{"compound": "Li4Ba", "space_group": "P6_3/mmc", "method": "r²SCAN", "barium electric field gradient (Vzz) [×10²¹ V/m²]": -3.07, "quadrupole asymmetry parameter for barium": 0.14, "absolute value of eQV_zz/h at the barium nucleus [MHz]": 17.5, "highest zero-field quadrupole resonance frequency of the Ba nuclei [MHz]": 8.79}
{"compound": "zincblende MgTe", "system": "under uniaxial strain of +1% in the [001] direction", "method": "PBEsol+D3(BJ)-ATM", "lowest zone-center optical phonon frequency (negative if imaginary) [cm-1]": 248.7, "mean clamped-ion dielectric constant": 5.617, "n_avg (long-wavelength limit, mean over directions)": 2.370, "optical anisotropy Δn (ne − no)": 0.005}
{"compound": "SrLaTe2", "space_group": "P-3m1", "method": "r2SCAN+rVV10", "ε′(633 nm)": 3.1, "dielectric loss factor ε″ at 633 nm wavelength": 2.5}
{"compound": "black P", "space_group": "Cmce", "method": "HSE06+D3(BJ)", "lowest zone-center optical phonon frequency (negative if imaginary) [cm-1]": 70.96}
{"compound": "YBi3Cr4O12", "space_group": "Pm", "method": "r2SCAN+U", "n(Y 4d) per atom summed over filled states": 1.1, "yttrium 4d band centre (filled states only, valence band top at zero) [eV]": -3.86, "n(Bi 6s) per atom summed over filled states": 1.8, "bismuth 6s band centre (filled states only, valence band top at zero) [eV]": -8.74, "n(Bi 6p) per atom summed over filled states": 1.3, "bismuth 6p band centre (filled states only, valence band top at zero) [eV]": -4.64}
{"compound": "LaMgCu", "space_group": "P-62m", "method": "r2SCAN with the coupling to phonons", "Sommerfeld coefficient γ (r2SCAN, SOC-corrected where applicable) [mJ/(mol K²)]": 11.55}
{"compound": "CaHgF5", "space_group": "C2/c", "method": "r2SCAN shifted to the HSE06 gap", "computed optical absorption onset relative to Eg [eV]": 0.22, "energy at which direct absorption first reaches 10 per micrometre [eV]": 1.61, "direct absorption coefficient at 589 nm [per μm]": 14, "ideal solar conversion efficiency of a 0.5 micron thick PV cell without phonon-assisted absorption [%]": 24.6}
{"compound": "YPd2Au5", "space_group": "Pbam", "method": "r²SCAN", "mean net atomic charge of Y from Bader analysis [e]": 1.83, "mean net atomic charge of Pd from Bader analysis [e]": -0.16, "mean net atomic charge of Au from Bader analysis [e]": -0.30}
{"compound": "BiMg2FeO6", "space_group": "R3", "method": "r2SCAN+U shifted to the HSE06 gap", "computed optical absorption onset relative to Eg [eV]": 0.46, "energy at which direct absorption first reaches 10 per micrometre [eV]": 3.25, "direct absorption coefficient at 589 nm [per μm]": 0.00, "ideal solar conversion efficiency of a 0.5 micron thick PV cell without phonon-assisted absorption [%]": 4.4}
{"compound": "K2TlPbCl6", "space_group": "P21/c", "method": "r2SCAN+rVV10", "mean net atomic charge of K from Bader analysis [e]": 0.87, "mean net atomic charge of Tl from Bader analysis [e]": 1.01, "mean net atomic charge of Pb from Bader analysis [e]": 1.33, "mean net atomic charge of Cl from Bader analysis [e]": -0.68}
{"compound": "HfThF8", "space_group": "I-4m2", "method": "HSE", "computed VBM–CBM gap [eV]": 9.24}
{"compound": "Cu3PSe4", "space_group": "I-42m", "system": "Zn_Cu defect, 4d site at (0, 0.5, 0.25)", "method": "DD-RSH-CAM", "remark": "further charges may be stable", "charge-state transition level (+1/0) referenced to the VBM [eV]": 1.02, "charge-state transition level (+1/0) under the CBM [eV]": 0.03}
{"compound": "HgReO4", "space_group": "P21/c", "method": "r2SCAN+rVV10", "mean net atomic charge of Hg from Bader analysis [e]": 0.75, "mean net atomic charge of Re from Bader analysis [e]": 2.94, "mean net atomic charge of O from Bader analysis [e]": -0.92}
{"compound": "Na2BaAg2Sb2", "space_group": "R-3m", "method": "r2SCAN+rVV10", "ΔEf [eV/atom]": -0.63}
{"compound": "CuFeO2 (01-12) (R-3m)/SrHCl (001) (P4/nmm) junction", "method": "r2SCAN+rVV10", "work of separation [J m-2]": 0.374, "shortest nearest-neighbour distance across the interface [Å]": 2.71, "interfacial dipole [eV]": 0.124}
{"compound": "UFe2P2", "space_group": "I4/mmm", "method": "r²SCAN", "n(U 6d) per atom summed over filled states": 3.0, "n(U 5f) per atom summed over filled states": 3.0, "mean energy of the filled uranium 5f states measured from the Fermi level [eV]": -1.04, "n(Fe 3d) per atom summed over filled states": 6.9, "mean energy of the filled iron 3d states measured from the Fermi level [eV]": -2.34, "n(P 3p) per atom summed over filled states": 3.5}
{"compound": "C12H14Cr2N2O7", "space_group": "P2_1", "method": "r2SCAN+rVV10", "formation energy relative to the convex hull [meV/atom]": 304, "atomisation energy per atom [eV/atom]": 4.85, "crystal density [g/cm³]": 1.84}
{"compound": "Li2RuH6", "space_group": "Immm", "method": "r²SCAN", "V/N [Å3/atom]": 7.0}
{"compound": "Mg4PdAgAu2", "space_group": "R-3m", "method": "r²SCAN", "ħω_p (intraband, unscreened) [eV]": 7.18, "minimum unscreened ħω_p over polarizations [eV]": 6.45, "plasmonic figure of merit −ε′/ε″ at 633 nm": 1.1, "solar absorptance of an opaque sample [%]": 18, "daylight transmittance of a 10 nm film [%]": 26, "width of the hyperbolic frequency range [eV]": 0.00}
{"compound": "FeGaV3Se8", "space_group": "R3m", "method": "r²SCAN", "V/N [Å3/atom]": 20.7}
{"compound": "K5AuO2I2", "space_group": "Pbam", "method": "r2SCAN+rVV10", "average vibrational frequency of the potassium atoms [cm-1]": 122, "average vibrational frequency of the gold atoms [cm-1]": 92, "average vibrational frequency of the oxygen atoms [cm-1]": 329, "average vibrational frequency of the iodine atoms [cm-1]": 66}
{"compound": "Mg2Al2O5", "space_group": "P-3m1", "method": "HSE", "computed smallest direct gap [eV]": 3.85}
{"compound": "Zn2InSb2", "space_group": "I4/mmm", "system": "under biaxial strain of -1.2% in the (110) plane", "method": "r²SCAN", "relative change in the (110) interplanar spacing [%]": 1.836}
{"compound": "Y12Ni6Ag", "space_group": "Im-3", "method": "r²SCAN", "elastic stiffness constant C11 [GPa]": 82.9, "elastic stiffness constant C12 [GPa]": 41.7, "elastic stiffness constant C44 [GPa]": 22.2}